Computed values

Calculations on Bi₂InTe₂Se₂Cl (Cm, No. 8) with HSE (remark: doubtful: it includes the strain energy of another functional's geometry) yield an energy of mixing from Bi2InSe4Cl and Bi2InTe4Cl in the C2/m structure of 21.99 meV/atom.